{"formula": "In2GaBi", "sg": "P21/m", "xc": "r²SCAN+rVV10", "unit-cell volume [Å³]": 207.9, "number of formula units Z": 2, "volume per atom [Å³]": 25.99}
{"formula": "InLa2NiO6", "sg": "P21/c, #14", "xc": "DFT (r2SCAN)", "cell volume V (20 atoms) [Å³]": 258.2}
{"formula": "potassium hexaiodotechnetate(IV)", "sg": "P21/c, #14", "xc": "r²SCAN+rVV10", "volume of the unit cell [Å³]": 686.9, "number of atoms in the cell": 18}
{"formula": "Al5Rh6Zn", "sg": "Cmmm, #65", "xc": "DFT (r2SCAN)", "cell volume V (24 atoms) [Å³]": 316.6}
{"formula": "HfO8Pb6", "sg": "Fm-3m, #225", "xc": "SevenNet-0 (machine-learned potential)", "unit cell volume (Z = 4) [Å³]": 1116}
{"formula": "Cs2K5Mo3O13", "sg": "P2/c, #13", "xc": "r²SCAN+U", "cell volume V (46 atoms) [Å³]": 957.7}
{"formula": "Al2NNiZr3", "sg": "Fd-3m, #227", "xc": "DFT (r2SCAN)", "volume of the unit cell [Å³]": 1737, "number of formula units Z": 16, "volume per atom [Å³]": 15.51}
{"formula": "chalcopyrite CdSb2Sn", "xc": "DFT (r2SCAN)", "conventional cell volume (Z = 4) [Å³]": 559.9}
{"formula": "O9Pb3SnZr2", "sg": "Cm, #8", "xc": "DFT-PBEsol", "volume of the conventional unit cell (30 atoms) [Å³]": 428.0}
{"formula": "InGaBAs3", "sg": "P3m1", "xc": "DFT-PBEsol", "cell volume V (6 atoms) [Å³]": 127.9, "volume per atom [Å³]": 21.32}
{"formula": "lithium strontium orthosilicate", "sg": "I-42m, #121", "xc": "SCAN", "cell volume V [Å³]": 177.1, "number of formula units Z": 2}
{"formula": "Al2NaRbTe4", "sg": "P4/mcc, #124", "xc": "r²SCAN+rVV10", "conventional cell volume [Å³]": 497.3, "number of formula units Z": 2}
{"formula": "ClCsCu2S", "sg": "R-3m, #166", "xc": "hybrid DFT (HSE06)", "unit-cell volume (hexagonal axes) [Å³]": 1095, "number of formula units Z": 6}
{"formula": "CdMgO2", "sg": "I-42d, #122", "xc": "DFT (r2SCAN)", "unit-cell volume [Å³]": 222.3, "number of formula units Z": 4}
{"formula": "Ag2Ca3P4Zn2", "sg": "P-3m1, #164", "xc": "PET-OMat-S (machine-learned potential)", "unit cell volume [Å³]": 227.0, "number of formula units Z": 1}
{"formula": "Ga4Se3Te", "sg": "P2/m, #10", "xc": "PBE+D3(BJ)", "unit cell volume [Å³]": 414.8, "number of atoms in the cell": 16}